First-principles data

RuIrGaAl (Pmmm, #47) by r2SCAN meta-GGA → absolute value of eQV_zz/h at the gallium nucleus 7.59 MHz, maximum gallium nuclear quadrupole resonance (NQR) frequency 3.81 MHz, aluminum electric field gradient (Vzz) 0.38 ×10²¹ V/m², ηQ(Al) 0.80, absolute value of eQV_zz/h at the aluminum nucleus 1.33 MHz, maximum aluminum nuclear quadrupole resonance (NQR) frequency 0.364 MHz
TiNi14Ga (P4/mmm, #123) by r2SCAN meta-GGA → absolute value of eQV_zz/h at the gallium nucleus 0.667 MHz, maximum gallium nuclear quadrupole resonance (NQR) frequency 0.334 MHz
TaNbSi4 (C2/m) by r2SCAN meta-GGA → absolute value of eQV_zz/h at the niobium nucleus 6.60 MHz, maximum niobium nuclear quadrupole resonance (NQR) frequency 1.09 MHz
LaMnRuC2 (I-4m2) by r2SCAN meta-GGA → absolute value of eQV_zz/h at the manganese nucleus 47.4 MHz, maximum manganese nuclear quadrupole resonance (NQR) frequency 14.2 MHz, ruthenium electric field gradient (Vzz) 5.79 ×10²¹ V/m², ηQ(Ru) 0.00, absolute value of eQV_zz/h at the ruthenium nucleus 64.4 MHz, maximum ruthenium nuclear quadrupole resonance (NQR) frequency 19.3 MHz
CrGeNbO6 (P42nm) by r2SCAN+U → absolute value of eQV_zz/h at the germanium nucleus 13.6 MHz, maximum germanium nuclear quadrupole resonance (NQR) frequency 2.17 MHz, niobium electric field gradient (Vzz) -4.69 ×10²¹ V/m², ηQ(Nb) 0.59, absolute value of eQV_zz/h at the niobium nucleus 36.3 MHz, maximum niobium nuclear quadrupole resonance (NQR) frequency 5.87 MHz
MgMnCu4Al2 (I41/amd, #141) by r2SCAN meta-GGA → absolute value of eQV_zz/h at the manganese nucleus 3.40 MHz, maximum manganese nuclear quadrupole resonance (NQR) frequency 0.927 MHz, copper electric field gradient (Vzz) -1.49 ×10²¹ V/m², ηQ(Cu) 0.59, absolute value of eQV_zz/h at the copper nucleus 7.94 MHz, maximum copper nuclear quadrupole resonance (NQR) frequency 4.19 MHz
BaPtZn (Pnma, #62) by r2SCAN meta-GGA → absolute value of eQV_zz/h at the zinc nucleus 15.6 MHz, maximum zinc nuclear quadrupole resonance (NQR) frequency 4.52 MHz
Nb3Ru4Zn (P4/mmm, #123) by r2SCAN meta-GGA → absolute value of eQV_zz/h at the zinc nucleus 0.134 MHz, maximum zinc nuclear quadrupole resonance (NQR) frequency 0.040 MHz
Li3GaAl2O6 (C2/m, #12) by r2SCAN meta-GGA → absolute value of eQV_zz/h at the aluminum nucleus 1.77 MHz, maximum aluminum nuclear quadrupole resonance (NQR) frequency 0.530 MHz
C9H7NS (P212121, #19) by r2SCAN+rVV10 → absolute value of eQV_zz/h at the sulfur nucleus 26.6 MHz, maximum sulfur nuclear quadrupole resonance (NQR) frequency 13.7 MHz
RbAsClF3 (P-1, #2) by r2SCAN meta-GGA → absolute value of eQV_zz/h at the arsenic nucleus 179 MHz, maximum arsenic nuclear quadrupole resonance (NQR) frequency 89.8 MHz, chlorine electric field gradient (Vzz) -4.15 ×10²¹ V/m², ηQ(Cl) 0.23, absolute value of eQV_zz/h at the chlorine nucleus 8.19 MHz, maximum chlorine nuclear quadrupole resonance (NQR) frequency 4.13 MHz
Sc3Mg3PtSi2 (P-62m, #189) by r2SCAN meta-GGA → absolute value of eQV_zz/h at the magnesium nucleus 4.98 MHz, maximum magnesium nuclear quadrupole resonance (NQR) frequency 1.44 MHz, ηQ(Si) 0.00
K2CuMnBr6 (I4/m) by r2SCAN+U+rVV10 → absolute value of eQV_zz/h at the copper nucleus 48.1 MHz, maximum copper nuclear quadrupole resonance (NQR) frequency 24.0 MHz, manganese electric field gradient (Vzz) -3.35 ×10²¹ V/m², ηQ(Mn) 0.00, absolute value of eQV_zz/h at the manganese nucleus 26.8 MHz, maximum manganese nuclear quadrupole resonance (NQR) frequency 8.03 MHz
BaGaGe (P63/mmc, #194) by r2SCAN meta-GGA → absolute value of eQV_zz/h at the germanium nucleus 21.8 MHz, maximum germanium nuclear quadrupole resonance (NQR) frequency 3.63 MHz
Ba3LaNb2O9 (P-3m1, #164) by r2SCAN meta-GGA → absolute value of eQV_zz/h at the niobium nucleus 5.52 MHz, maximum niobium nuclear quadrupole resonance (NQR) frequency 0.920 MHz
CdGaAlS4 (I-4) by r2SCAN meta-GGA → absolute value of eQV_zz/h at the sulfur nucleus 13.6 MHz, maximum sulfur nuclear quadrupole resonance (NQR) frequency 7.44 MHz
Sr2Zn4In3Ga (P-4m2, #115) by r2SCAN meta-GGA → absolute value of eQV_zz/h at the gallium nucleus 18.6 MHz, maximum gallium nuclear quadrupole resonance (NQR) frequency 9.32 MHz
LaAu11Zn (C2/m, #12) by r2SCAN meta-GGA → absolute value of eQV_zz/h at the zinc nucleus 14.7 MHz, maximum zinc nuclear quadrupole resonance (NQR) frequency 4.18 MHz
La2ReOs2B5 (C2) by r2SCAN meta-GGA → absolute value of eQV_zz/h at the rhenium nucleus 2546 MHz, maximum rhenium nuclear quadrupole resonance (NQR) frequency 732 MHz
Sr2Ag4ZnSn3 (P-4m2, #115) by r2SCAN meta-GGA → absolute value of eQV_zz/h at the zinc nucleus 5.29 MHz, maximum zinc nuclear quadrupole resonance (NQR) frequency 1.59 MHz
TiNb4In (Cmmm, #65) by r2SCAN meta-GGA → absolute value of eQV_zz/h at the indium nucleus 129 MHz, maximum indium nuclear quadrupole resonance (NQR) frequency 21.4 MHz
NaCrSnS4 (Pm, #6) by r2SCAN meta-GGA → absolute value of eQV_zz/h at the chromium nucleus 2.87 MHz, maximum chromium nuclear quadrupole resonance (NQR) frequency 1.55 MHz, tin electric field gradient (Vzz) 0.93 ×10²¹ V/m², ηQ(Sn) 0.22
KBiSn2F8 (P2/m) by r2SCAN+rVV10 → absolute value of eQV_zz/h at the bismuth nucleus 340 MHz, maximum bismuth nuclear quadrupole resonance (NQR) frequency 56.6 MHz, tin electric field gradient (Vzz) -21.4 ×10²¹ V/m², ηQ(Sn) 0.02
SrLaIn4 (Imm2, #44) by r2SCAN meta-GGA → absolute value of eQV_zz/h at the lanthanum nucleus 9.41 MHz, maximum lanthanum nuclear quadrupole resonance (NQR) frequency 1.98 MHz